Computed values

| formula | space group | method | n_∞ | high-frequency relative permittivity | refractive index n (λ = 589 nm) | Δn(λ → ∞) | Δn(589 nm) | Abbe number |
|---|---|---|---|---|---|---|---|---|
| SrTe3O8 | #84 | r²SCAN shifted to the HSE06 gap | 2.14 | 4.58 | 2.21 | 0.187 | 0.229 | 21 |